alpha-WC, pressurized to 7.5 GPa
functional: GGA-PBEsol
resistivity ρ at 300 K: 10 micro-ohm cm
measured: WC (δ-WC, hexagonal, P-6m2) at ambient pressure: resistivity 20 μΩ cm

InOCl (Pmmn)
functional: derived from perturbation theory for the dielectric response (r²SCAN)
in-plane birefringence Δn: 0.120

intermetallic Rh2ZrIn (Fm-3m)
functional: r²SCAN
largest atom-resolved magnetic moment: 0.20 Bohr magnetons
saturation magnetisation μ_0M_s: 0.07 T
magnitude of the spin polarisation P at the Fermi energy: 13 %
energy of the lowest non-ferromagnetic order relative to the ferromagnetic state: 3 meV per magnetic atom

ordered HgS0.5Te0.5 (P3m1)
functional: PBE0
theoretical E_gap: 0.0 eV

sodium manganese iridium oxide NaMnIrO4 (P4322)
functional: r²SCAN
total magnetic moment per atom: 0.4 μB/atom

sodium vanadium oxide Na3VO4 (P-421c)
functional: r²SCAN
ΔEf: -2.3 eV atom⁻¹
measured: Na3VO4 (phase not stated): formation enthalpy -420 kcal/mol (298 K)

sodium copper manganese telluride NaCuMnTe2 (P-6m2)
functional: HSE06
theoretical E_gap: 1.5 eV

molybdenum tungsten oxide MoWO5 (Amm2)
functional: r²SCAN+rVV10
density of electronic states g(E) within roughly 0.2 eV on either side of the Fermi level: 0.283 states/eV per atom

platinum boride PtB (P-6m2)
functional: GGA-PBE
crystal density: 14.50 g cm⁻³
cohesive energy per atom: 5.81 eV atom⁻¹
density of states at the Fermi level: 0.35 per eV per atom
measured: PtB (P63/mmc): density 17.253 g/cm³ (X-ray)

molybdenum palladium silicide MoPdSi2 (P4/mmm)
functional: LDA
density of electronic states g(E) within roughly 0.2 eV on either side of the Fermi level: 0.552 states/eV per atom
mean carrier speed at the Fermi energy: 3.936 10⁵ m/s

LiCu2Si (Fm-3m)
functional: r²SCAN
lowest principal plasma energy: 7.76 eV
flat-surface absorptance averaged over the solar spectrum: 30 %
−ε1/ε2 at 250 nm: 0.45
250 nm reflectivity: 47 %
visible light transmittance of a film 10 nm thick: 71 %
difference in %R between polarizations (λ = 250 nm): 0 points

Zr2CN (R-3m)
functional: r²SCAN
average volume per atom: 13 Å³/atom